Calculated properties

| crystal | symmetry | functional | remark | Drude plasma energy (in the basal plane) [eV] |
|---|---|---|---|---|
| ordered YTaGe0.5Si0.5 | P4mm | DFT-PBEsol | doubtful | 3.159 |